Computed values

compound & symmetry & system & theory & magnetic moment per atom [μB per atom] \\
\hline
Tl$_{3}$PbZrTe$_{4}$I & P2$_{1}$/c, #14 & - & r2SCAN+rVV10 & 0.00 \\
Li5Cu3Hf2Ti2O12 & C2 & - & r2SCAN & 0.00 \\
NiCu$_{3}$ & Pm-3m, #221 & on the lattice of NiPt3 & HSE06 & 0.25 \\
Sc$_{3}$Co$_{8}$Sn & P3m1, #156 & - & r2SCAN & 0.94 \\
Ba$_{2}$Sr$_{3}$Ca$_{6}$ & Immm, #71 & - & r2SCAN & 0.00 \\
Mg$_{17}$CoAl$_{11}$ & Cm, #8 & - & r2SCAN & 0.00 \\
SrAu$_{5}$Al$_{2}$As & P4/mmm, #123 & - & r2SCAN & 0.00 \\
Sr$_{2}$LaScO$_{5}$ & P2$_{1}$, #4 & - & r2SCAN & 0.00 \\